Calculated properties

When orthorhombic Ge6Ta5V5 (space group #38) is calculated with r²SCAN, the Bader partial charge averaged over Ta sites is 0.76 e, the Bader partial charge averaged over V sites is 0.81 e and the Bader partial charge averaged over Ge sites is -1.30 e.
When MgZrBi2 (space group P4/mmm) is calculated with r²SCAN+rVV10, the Bader partial charge averaged over Mg sites is 1.41 e, the Bader partial charge averaged over Zr sites is 0.97 e and the Bader partial charge averaged over Bi sites is -1.19 e.
We ran r²SCAN on orthorhombic Al4TaZn (space group #47) and found that its Bader partial charge averaged over Ta sites is -0.63 e, its Bader partial charge averaged over Zn sites is -1.08 e and its Bader partial charge averaged over Al sites is 0.43 e.
We ran r²SCAN+U+rVV10 on K2PbVCl6 (space group P-1) and found that its Bader partial charge averaged over K sites is 0.88 e, its Bader partial charge averaged over Pb sites is 1.34 e, its Bader partial charge averaged over V sites is 1.46 e and its Bader partial charge averaged over Cl sites is -0.76 e.